C12H6Cl4 in #15 | r2SCAN + SOC | valence spin splitting 0.00 meV | valence spin splitting coefficient α 0.00 eV Å | conduction spin splitting 0.00 meV | conduction spin splitting coefficient α 0.00 eV Å